When a (10-11)-oriented tungsten diboride surface [R-3m, rhombohedral] (12.3-Å-thick slab) is calculated with r²SCAN, the work function is 4.56 eV. When MgPd4Ag4 [I4/mmm, tetragonal] is calculated with LDA (VWN), the density of states within about 0.4 eV of the Fermi level is 0.428 states/eV per atom. We ran r²SCAN on Ti5RhSb2 [I4/mcm, tetragonal] and found that its log moment slope with log volume is 4.04 and its hydrostatic bulk modulus is 120 GPa. We ran r²SCAN+rVV10 shifted to the HSE06 gap on orthorhombic dibismuth triselenide and found that its calculated onset above band gap is 0.10 eV, its onset of direct absorption at 10 per μm is 1.94 eV, its direct absorption at 589 nm is 23 per μm and its efficiency of an ideal solar cell 0.5 μm thick by direct absorption is 28.2 %. We ran r²SCAN+U on CaLaCrVO6 [Pc] and found that its bulk modulus is 190 GPa. When electron transport in monazite-type bismuth orthophosphate is calculated with r²SCAN + spin-orbit coupling, the Seebeck coefficient at 900 K (doping 1e+18 per cm³) is -743 μV/K, the Seebeck coefficient at 900 K (doping 1e+19 per cm³) is -545 μV/K, the Seebeck coefficient at 900 K (doping 1e+20 per cm³) is -348 μV/K and the Seebeck coefficient at 900 K (doping 1e+21 per cm³) is -160 μV/K. We ran HISS+SOC on CsRbHg3Sn2S8 [P1, triclinic] and found that its mean electron mass is 0.34 m_e. We ran r²SCAN + spin-orbit coupling on Mn2NiRh9 [P4/mmm, tetragonal] and found that its orbital moments (spins along c, Ni) is 0.053 μB and its orbital moments (spins along a, Ni) is 0.053 μB. We ran r²SCAN on the (100) surface of A15 Mo3Os [Pm-3n] and found that its work function is 4.49 eV. We ran r²SCAN on KYGeS4 [P21, monoclinic] (remark: signs depend on the cell's orientation) and found that its second-harmonic coefficient (d22) is 9.66 pm/V, its second-harmonic coefficient (d23) is -2.53 pm/V, its second-harmonic coefficient (d16) is -2.06 pm/V and its second-harmonic coefficient (d14) is 0.40 pm/V. When Zr12CuAl3 [P4/mmm] is calculated with r²SCAN (remark: metallic, and in good metals electrons carry most of the heat), the bulk over shear modulus is 2.09, the longitudinal sound speed is 5.17 km/s, the transverse sound speed is 2.79 km/s, the mean sound speed is 3.12 km/s, the Debye temperature is 338 K and the minimum lattice thermal conductivity is 0.79 W/(m K). We ran r²SCAN+rVV10 on Bi3Sb [Pmm2, orthorhombic] and found that its interband ε2 (3 eV) is 9.0 and its interband ε2 (5 eV) is 3.2. When Ca5Pd6Sn [Immm, orthorhombic] is calculated with r²SCAN, the electrons per atom (filled shells, Pd 4d) is 9.6, the band centre from the Fermi level (filled shells, Pd 4d) is -2.88 eV, the electrons per atom (filled shells, Sn 5s) is 1.5, the band centre from the Fermi level (filled shells, Sn 5s) is -7.75 eV, the electrons per atom (filled shells, Sn 5p) is 3.1 and the band centre from the Fermi level (filled shells, Sn 5p) is -3.23 eV. We ran HSE06 on N(Se) in Zn4SeS3 [P-43m, cubic] (remark: further charges may be stable) and found that its transition level above valence band (+1/0) is 0.13 eV, its transition level below conduction band (+1/0) is 2.93 eV, its transition level above valence band (0/-1) is 0.15 eV and its transition level below conduction band (0/-1) is 2.91 eV. When Se substituting for P (site 4 of 4) in Zr7P4 [P-1] (1 in 16) is calculated with HISS, the density of states within about 0.4 eV of the Fermi level is 0.436 states/eV per atom. We ran r²SCAN+U on Mn2GeO4 [Pbam] and found that its shear modulus is 73 GPa and its Young's modulus is 194 GPa.